| crystal | space group | system | method | remark | result |
|---|---|---|---|---|---|
| monoclinic W2Re | No. 12 | (100) face | r²SCAN | - | surface energy 3.4 J/m² |
| B-Ta2O5 | - | Na atom occupying a Ta lattice site (NaTa) | r²SCAN with HSE06 band edges | - | unpaired electrons (charge 0) 0.00; unpaired electrons (charge -1) 1; unpaired electrons (charge -2) 0.00; unpaired electrons (charge -4) 0.00 |
| ScOsGe2 | Pbam | - | r²SCAN | - | mean Bader basin volume (Sc) 10.8 Å³; mean Bader basin volume (Os) 20.0 Å³; mean Bader basin volume (Ge) 17.4 Å³ |
| monoclinic Mg3Ag4Ga4 | No. 12 | - | r²SCAN | - | calculated band gap 0.0 eV |
| rhombohedral ordered Ga0.5Al0.5BO3 | No. 148 | temperature: 300, mass of: Ga, mass: 27.0 | Boltzmann equation in r²SCAN, with Ga's mass set to 27 | - | mean lattice thermal conductivity at 300 K by the Boltzmann equation in r2SCAN, with one element's mass changed 33.79 W/(m K); lattice thermal conductivity in its best direction at 300 K by the Boltzmann equation in r2SCAN, with one element's mass changed 34.65 W/(m K); lattice thermal conductivity in its worst direction at 300 K by the Boltzmann equation in r2SCAN, with one element's mass changed 32.08 W/(m K); ratio of the best direction's lattice thermal conductivity to the worst's at 300 K by the Boltzmann equation in r2SCAN, with one element's mass changed 1.08; mean lattice thermal conductivity with one isotope of each element at 300 K by the Boltzmann equation in r2SCAN, with one element's mass changed 34.38 W/(m K); mean width of the phonons, as a share of their frequency, at 300 K by the Boltzmann equation in r2SCAN, with one element's mass changed 0.66 % |
| tetragonal MgBeSe2 | No. 122 | As atom occupying a Se lattice site (AsSe) | r²SCAN, against HSE06's band edges | - | defect's donor level, below the conduction-band bottom 2.86 eV; defect's acceptor level, above the valence-band top 1.42 eV; defect's deepest level, from the nearer band edge 1.42 eV; peak energy of the acceptor's emission 1.79 eV; defect's classical barrier to capture 1.82 eV |
| Y3Ge5/gallium nitride (10-10) contact | - | - | r²SCAN with HSE06 band edges | this method failed its lab check | electron barrier 0.90 eV; hole barrier 2.25 eV |
| orthorhombic Cu2CdSnSe2Te2 | No. 42 | - | LDA | - | density of states within about 0.2 eV of the Fermi level 0.083 states/eV per atom |